Calculated properties

At the r2SCAN meta-GGA level, Zr3AlB8 (P6/mmm) shows a volumetric mass density of 5.43 g/cm^3, an energy above the lowest-energy combination of other phases of 58 meV per atom, a crystal binding energy relative to isolated atoms of 6.60 eV per atom and an electronic DOS g(EF) of 0.14 per eV per atom.

At the r2SCAN meta-GGA level, LuCoSi (Pnma) shows a magnitude of the Co quadrupole coupling constant of 48.3 MHz, a highest pure quadrupole resonance frequency of cobalt of 9.36 MHz, an electric field gradient (EFG) Vzz at silicon nuclei of 1.44 ×10²¹ V/m² and a silicon electric field gradient (EFG) asymmetry parameter of 0.93.

At the r²SCAN+U level, Mg30MnNbO32 (P4/mmm) shows a m(Mn) of 4.20 Bohr magnetons and a m(Nb) of -1.43 Bohr magnetons.

According to r²SCAN+U, Sr2BiNiO6 (I4/m) has a magnetization M of 0.10 Bohr magnetons per atom.

At the GGA-PBEsol level, In2AlSe4 (I-42m) shows an electronic density of states near the Fermi level (within about 0.4 eV) of 0.282 states/eV per atom.

According to r²SCAN+rVV10, SrBiAuTe3 (P21/m) has a density-of-states mass of conduction electrons of 0.67 m_0, an effective density of states at the conduction band edge at room temperature of 1.4e+19 cm⁻³, an energy separation between the two lowest conduction bands of 0.22 eV, a mh* of 0.69 m_0, a hole density-of-states effective mass of 2.1 m_0 and an effective density of states in the valence band at room temperature of 7.5e+19 cm⁻³.

According to r2SCAN meta-GGA, Sr3Ni8B8 (C2/m) has a compression modulus of 108 GPa.

At the HSE06 hybrid DFT level, a H–vacancy defect pair (H_{i}–V_{O}) in cassiterite (SnO2) (remark: the atom fills the vacancy) shows a binding energy of the complex for EF at the CBM (isolated defects minus complex) of 0.59 eV and a binding energy of the complex for neutral defects (isolated defects minus complex) of 0.59 eV.

According to r²SCAN shifted to the HSE06 gap, Ag3VO4 (Pmn2_1) has a calculated absorption onset relative to the band gap of 0.62 eV, an E_onset (direct absorption, α = 10/μm) of 3.75 eV, a direct absorption coefficient at 589 nm of 0.00 per μm and an ideal solar cell efficiency η (thickness L = 0.5 μm, direct absorption) of 6.7 %.

According to r2SCAN meta-GGA, ScZn2Ge (P4/mmm) has a resistivity × MFP, worst axis of 14.6 ×10⁻¹⁶ Ω m².

At the r²SCAN+rVV10 level, TlIn2GaTe4 (I222) shows a volumetric mass density of 6.71 g/cm^3, an energy above the lowest-energy combination of other phases of 46 meV per atom and a crystal binding energy relative to isolated atoms of 2.99 eV per atom.

According to r²SCAN+SOC, electron carriers in Li4(OH)3Br (P2_1/m) has a S at carrier concentration 1e+18 cm⁻³ and T = 900 K of -561 μV K⁻¹, a S at carrier concentration 1e+19 cm⁻³ and T = 900 K of -364 μV K⁻¹ and a S at carrier concentration 1e+20 cm⁻³ and T = 900 K of -178 μV K⁻¹.

According to r²SCAN+rVV10, the NiSi(111) [Pnma]/KPrS2(10-14) [R-3m] interface (remark: this method failed a lab check: work of separation) has a separation work of 1.12 J m-2.

At the r2SCAN meta-GGA level, Ge2SiS6 (Ibam) (remark: has imaginary modes) shows a largest imaginary phonon frequency of -30 cm^-1, an upper limit of the phonon spectrum of 613 cm^-1 and a highest Γ-point LO phonon wavenumber of 613 cm^-1.

At the r²SCAN with HSE06 band edges level, antisite Ge on the Cu sublattice (Ge_{Cu}) in monoclinic Cu2GeS3 (4a site at (0.0, 0.25, 0.5)) (remark: further charges may be stable) shows a number of unpaired electrons in the +2 charge state of 1 and a number of unpaired electrons in the +1 charge state of 0.00.

At the r²SCAN+rVV10 level, C14H12CdN6O6 (P21/c) shows a hole effective mass along [100] of 4.0 m_0 and a b-axis hole effective mass of 9.6 m_0.